According to r2SCAN+rVV10 shifted to the HSE06 gap, tetragonal LaAgSe2 [#113] has a n_⊥c (λ = 589 nm) of 2.97 and an index of refraction along c at a wavelength of 589 nm of 2.87.
According to PBEsol, cubic Sr2SnPtO6 [#225] (remark: doubtful: two programs disagree under PBEsol) has a RI at 589 nm of 2.447.
At the r2SCAN shifted to the HSE06 gap level, tetragonal Gd2ReO5 [#87] shows a n_⊥c (λ = 589 nm) of 2.50 and an index of refraction along c at a wavelength of 589 nm of 2.67.
At the r2SCAN+rVV10 shifted to the HSE06 gap level, triclinic C20H16N14Ni [#2] shows a principal refractive index at 589 nm (39° from a) of 1.75, a principal refractive index at 589 nm (28° from b) of 1.77 and a refractive index n for 589 nm light polarised at 7° to the c axis of 1.86.
According to r2SCAN+U+rVV10 shifted to the HSE06 gap, monoclinic caesium chromium tribromide (CsCrBr3) [#15] has a principal refractive index at 589 nm (41° from a) of 1.85, a refractive index n_b at 589 nm of 1.86 and a refractive index n for 589 nm light polarised at 43° to the c axis of 1.89.
According to r2SCAN+U shifted to the HSE06 gap, monoclinic NiP4O12 [#15] has a n (λ = 589 nm, E nearly ⊥ bc) of 1.86, a refractive index n_b at 589 nm of 2.17 and a refractive index n for 589 nm light polarised at 10° to the c axis of 2.34.
According to r2SCAN+rVV10 shifted to the HSE06 gap, monoclinic Sr2Bi2O2Te3 [#12] has a refractive index n for 589 nm light polarised at 5° to the c axis of 2.80, a refractive index n_b at 589 nm of 6.12 and a n (λ = 589 nm, E nearly ⊥ bc) of 6.21.
At the r2SCAN+rVV10 shifted to the HSE06 gap level, LiAgCeCl6 [P-31c] shows a n_⊥c (λ = 589 nm) of 2.35 and an index of refraction along c at a wavelength of 589 nm of 2.39.
According to r2SCAN+rVV10 shifted to the HSE06 gap, trigonal La2SeS2 [#164] has a n_⊥c (λ = 589 nm) of 2.71 and an index of refraction along c at a wavelength of 589 nm of 2.66.
At the r2SCAN+rVV10 shifted to the HSE06 gap level, C6H6MnN4S2 [P21/c] shows an index of refraction along c at a wavelength of 589 nm of 1.64, a refractive index n_b at 589 nm of 1.87 and a refractive index at 589 nm normal to the bc plane of 1.91.
According to r2SCAN+rVV10 shifted to the HSE06 gap, orthorhombic CsK2CaBr5 [#71] has a RI at 589 nm (along a) of 1.69, a refractive index n_b at 589 nm of 1.67 and an index of refraction along c at a wavelength of 589 nm of 1.68.
According to r2SCAN+rVV10 shifted to the HSE06 gap, triclinic Sb8Se9S3 [#2] has a refractive index n for 589 nm light polarised normal to (001) of 4.19, a principal refractive index at 589 nm (3° from b) of 5.03 and a RI at 589 nm (along a) of 5.51.